Computed values

Compound & Symmetry & Case & Method & Result \\
\hline
TiV2Ta3Ge3 & Amm2 & +2.25% shear strain between [001] and [100] & DFT-PBEsol & average distance from each atom to its closest neighbor 2.540 Å; shortest Ti–X distance (X in the first shell) 2.471 Å; maximum first-shell bond length around titanium 3.023 Å \\
Al$_{2}$NiSi & P6$_{3}$/mmc & fixed Mg$_{2}$NiSi cell & DFT (r2SCAN) & average distance from each atom to its closest neighbor 2.560 Å; average distance from the Al site to its 11 nearest neighbors 2.782 Å \\
TlSrFCl2 & P21/m & on the lattice of TlCdFCl2 & r2SCAN+rVV10 & average distance from each atom to its closest neighbor 2.525 Å; average first-shell bond length around the Sr site 2.231 Å \\
CsYTeSe & R3m & fixed CsAcTeSe cell & DFT (r2SCAN) & average distance from each atom to its closest neighbor 3.301 Å; average distance from the Y site to its 6 nearest neighbors 3.139 Å \\
Ba$_{2}$PtCuZn$_{6}$ & R$\bar{3}$m & (11$\bar{2}$0)-oriented surface, 9.9-Å-thick slab & DFT (r2SCAN) & average distance from each atom to its closest neighbor 2.625 Å; separation of the film's two opposite outermost atomic planes 8.967 Å; shortest interatomic contact 2.379 Å \\
rhombohedral Al$_{4}$C$_{3}$ & - & +3% strain along [11$\bar{2}$0], no Poisson relaxation & DFT (r2SCAN) & average distance from each atom to its closest neighbor 1.969 Å; shortest Al–X distance (X in the first shell) 1.919 Å; maximum first-shell bond length around aluminum 2.212 Å \\
zinc-blende ZnSe & F-43m & +3% uniaxial strain along [001], other dimensions held & DFT (r2SCAN) & average distance from each atom to its closest neighbor 2.478 Å; shortest Zn–X distance (X in the first shell) 2.478 Å; maximum first-shell bond length around zinc 2.478 Å \\
Ca$_{3}$LaGe$_{2}$ & Pmc2$_{1}$ & (110)-oriented surface, 12.7-Å-thick slab & DFT (r2SCAN) & average distance from each atom to its closest neighbor 2.968 Å; separation of the film's two opposite outermost atomic planes 11.88 Å; shortest interatomic contact 2.832 Å \\
KNa$_{2}$TlBrCl$_{3}$ & Pm & +3% biaxial (001) strain at constant perpendicular cell length & hybrid DFT (HSE06) & average distance from each atom to its closest neighbor 3.025 Å; shortest Br–X distance (X in the first shell) 3.071 Å; maximum first-shell bond length around bromine 3.319 Å \\
LuAu$_{2}$ & Cmmm & fixed UAu$_{2}$ cell & DFT-PBEsol & average distance from each atom to its closest neighbor 2.823 Å; average distance from the Lu site to its 14 nearest neighbors 3.105 Å \\
SnGeTe3 & P-31m & -3% biaxial strain in the (0001) plane, other dimensions held & r2SCAN+rVV10 & average distance from each atom to its closest neighbor 2.633 Å; shortest Sn–X distance (X in the first shell) 3.046 Å; maximum first-shell bond length around tin 3.046 Å \\
Cs$_{2}$Pd$_{2}$PtSe$_{4}$ & Fmmm & +1.5% biaxial (010) strain at constant perpendicular cell length & DFT (r2SCAN) & average distance from each atom to its closest neighbor 2.779 Å; shortest Cs–X distance (X in the first shell) 3.845 Å; maximum first-shell bond length around cesium 4.411 Å \\
B$_{2}$NP & P$\bar{4}$m2 & +2.4% biaxial (110) strain at constant perpendicular cell length & DFT (r2SCAN) & average distance from each atom to its closest neighbor 1.780 Å; shortest B–X distance (X in the first shell) 1.703 Å; maximum first-shell bond length around boron 1.914 Å \\
Pd$_{3}$Te$_{2}$ & - & slab model of the (010) surface, approx. thickness 11 Å, Se instead of the outermost Te & DFT-PBEsol & average distance from each atom to its closest neighbor 2.537 Å; z$_{max}$ − z$_{min}$ of the atomic positions 8.313 Å; substituent–host nearest-neighbor distance in the film 2.410 Å \\
Y3Co2Pb3 & C2/m & on the lattice of Y3Co2Sn3 & DFT (r2SCAN) & average distance from each atom to its closest neighbor 2.748 Å; average first-shell bond length around the Pb site 3.140 Å \\
Li2ZnTi3O8 & P213 & +1.6% biaxial strain in the (001) plane, other dimensions held & DFT (r2SCAN) & average distance from each atom to its closest neighbor 1.930 Å; shortest Ti–X distance (X in the first shell) 1.860 Å; maximum first-shell bond length around titanium 2.093 Å \\
ScAl3N4 & Amm2 & -2.4% uniaxial strain along [010], other dimensions held & DFT (r2SCAN) & average distance from each atom to its closest neighbor 1.897 Å; shortest Sc–X distance (X in the first shell) 2.011 Å; maximum first-shell bond length around scandium 2.042 Å \\
MgCd3Te4 & Pmm2 & +1.2% shear strain between [001] and [010] & hybrid DFT (HSE06) & average distance from each atom to its closest neighbor 2.818 Å; shortest Te–X distance (X in the first shell) 2.796 Å; maximum first-shell bond length around tellurium 2.848 Å \\
La$_{3}$As$_{2}$S & P$\bar{3}$m1 & (11$\bar{2}$0)-oriented surface, 12.8-Å-thick slab & DFT (r2SCAN) & average distance from each atom to its closest neighbor 2.958 Å; separation of the film's two opposite outermost atomic planes 10.86 Å; shortest interatomic contact 2.867 Å \\
Ru$_{3}$PtAl$_{4}$ & Pmmm & fixed Ru$_{3}$NiAl$_{4}$ cell & DFT (r2SCAN) & average distance from each atom to its closest neighbor 2.528 Å; average distance from the Pt site to its 14 nearest neighbors 2.738 Å \\
ordered InSbS$_{1.5}$Se$_{1.5}$ & R3m & fixed Bi$_{2}$Sb$_{2}$S$_{3}$Se$_{3}$ cell & r2SCAN+D3(BJ) & average distance from each atom to its closest neighbor 2.708 Å; average distance from the In site to its 6 nearest neighbors 2.782 Å \\
Cu3Au-type MnNi$_{3}$ & - & (311)-oriented surface, 6.3-Å-thick slab & DFT-PBEsol & average distance from each atom to its closest neighbor 2.398 Å; separation of the film's two opposite outermost atomic planes 5.243 Å; shortest interatomic contact 2.375 Å \\
SnGe2SeTe2 & P-3m1 & +3% biaxial strain in the (11-20) plane, other dimensions held & DFT (r2SCAN) & average distance from each atom to its closest neighbor 2.991 Å; shortest Te–X distance (X in the first shell) 3.036 Å; maximum first-shell bond length around tellurium 3.222 Å \\